DFT results

Zr2NiIr (P21/m) | r2SCAN | number of electrons in occupied 4d states per Zr atom: 3.0 | band center ε_4d − EF of occupied Zr states: -2.47 eV | number of electrons in occupied 3d states per Ni atom: 8.8 | band center ε_3d − EF of occupied Ni states: -1.97 eV | number of electrons in occupied 5d states per Ir atom: 8.0 | band center ε_5d − EF of occupied Ir states: -3.21 eV
NiRh3Zn6 (P21/m) | r2SCAN | number of electrons in occupied 3d states per Ni atom: 9.1 | band center ε_3d − EF of occupied Ni states: -1.59 eV | number of electrons in occupied 4d states per Rh atom: 8.8 | band center ε_4d − EF of occupied Rh states: -2.38 eV | number of electrons in occupied 3d states per Zn atom: 10 | band center ε_3d − EF of occupied Zn states: -7.39 eV
Cs₄OsH₆ (Im-3m) | r²SCAN+rVV10 | number of electrons in occupied 5p states per Cs atom: 6.0 | band center ε_5p − EF of occupied Cs states: -10.32 eV | number of electrons in occupied 5d states per Os atom: 7.3 | band center ε_5d − EF of occupied Os states: -1.55 eV | number of electrons in occupied 1s states per H atom: 1.4 | band center ε_1s − EF of occupied H states: -3.49 eV
C₁₄H₁₂ClNO₂ (P-1) | r²SCAN+rVV10 | number of electrons in occupied 2p states per N atom: 3.7 | N 2p-band center vs. VBM (occupied states): -6.00 eV | number of electrons in occupied 3p states per Cl atom: 5.1 | Cl 3p-band center vs. VBM (occupied states): -3.32 eV
TmPtGe2 (Immm) | r2SCAN | number of electrons in occupied 5d states per Tm atom: 2.1 | band center ε_5d − EF of occupied Tm states: -3.27 eV | number of electrons in occupied 5d states per Pt atom: 8.9 | band center ε_5d − EF of occupied Pt states: -4.56 eV | number of electrons in occupied 4s states per Ge atom: 1.4 | band center ε_4s − EF of occupied Ge states: -9.38 eV
BaCa₃ (Pm-3m) | r2SCAN | number of electrons in occupied 5p states per Ba atom: 6.0 | band center ε_5p − EF of occupied Ba states: -14.36 eV
Pb(NH₃)₂Br₂ (C2/m) | r²SCAN+rVV10 | number of electrons in occupied 6s states per Pb atom: 2.0 | Pb 6s-band center vs. VBM (occupied states): -6.04 eV | number of electrons in occupied 6p states per Pb atom: 1.1 | Pb 6p-band center vs. VBM (occupied states): -2.54 eV | number of electrons in occupied 2p states per N atom: 4.3 | N 2p-band center vs. VBM (occupied states): -5.12 eV
Ba₂InGa₃Ge₄ (P-4m2) | r2SCAN | number of electrons in occupied 4p states per Ge atom: 3.0 | band center ε_4p − EF of occupied Ge states: -3.19 eV
Ba₂Ca₂Sb₂S (I4/mmm) | r²SCAN+rVV10 | number of electrons in occupied 5p states per Ba atom: 6.0 | Ba 5p-band center vs. VBM (occupied states): -13.60 eV | number of electrons in occupied 5s states per Sb atom: 1.8 | Sb 5s-band center vs. VBM (occupied states): -7.88 eV | number of electrons in occupied 5p states per Sb atom: 4.9 | Sb 5p-band center vs. VBM (occupied states): -1.02 eV
Li₂Y₂PaS₆ (C2/m) | r2SCAN | number of electrons in occupied 4d states per Y atom: 1.7 | number of electrons in occupied 6d states per Pa atom: 2.4 | number of electrons in occupied 5f states per Pa atom: 1.8 | Pa 5f-band center vs. VBM (occupied states): -1.36 eV | number of electrons in occupied 3p states per S atom: 4.7 | S 3p-band center vs. VBM (occupied states): -3.64 eV
In₅I₆ (C2/m) | r²SCAN+rVV10 | number of electrons in occupied 5s states per In atom: 1.8 | band center ε_5s − EF of occupied In states: -3.41 eV | number of electrons in occupied 5p states per In atom: 1.1 | number of electrons in occupied 5p states per I atom: 5.2 | band center ε_5p − EF of occupied I states: -2.85 eV
C₂₄H₁₆N₂ (Cm) | r²SCAN+rVV10 | number of electrons in occupied 2p states per C atom: 2.8 | C 2p-band center vs. VBM (occupied states): -4.74 eV | number of electrons in occupied 1s states per H atom: 0.7 | H 1s-band center vs. VBM (occupied states): -5.77 eV | number of electrons in occupied 2p states per N atom: 3.6 | N 2p-band center vs. VBM (occupied states): -3.28 eV
tantalum iridium telluride (Cm) | r²SCAN+rVV10 | number of electrons in occupied 5p states per Te atom: 4.1 | band center ε_5p − EF of occupied Te states: -3.52 eV
Ce₃Cd₂As₆ (P-1) | r2SCAN | number of electrons in occupied 5d states per Ce atom: 2.1 | number of electrons in occupied 4f states per Ce atom: 1.2 | band center ε_4f − EF of occupied Ce states: -0.35 eV | number of electrons in occupied 4d states per Cd atom: 10 | band center ε_4d − EF of occupied Cd states: -9.34 eV | number of electrons in occupied 4s states per As atom: 1.6
C₁₅H₁₃N₃OS₂ (P-1) | r²SCAN+rVV10 | number of electrons in occupied 2p states per N atom: 3.6 | N 2p-band center vs. VBM (occupied states): -4.53 eV | number of electrons in occupied 3p states per S atom: 3.8 | S 3p-band center vs. VBM (occupied states): -3.38 eV
Sc₂Rh₂Ga₃ (C2/m) | r2SCAN | number of electrons in occupied 3d states per Sc atom: 1.7 | band center ε_3d − EF of occupied Sc states: -2.24 eV | number of electrons in occupied 4d states per Rh atom: 8.4 | band center ε_4d − EF of occupied Rh states: -2.84 eV | number of electrons in occupied 4s states per Ga atom: 1.1 | band center ε_4s − EF of occupied Ga states: -7.03 eV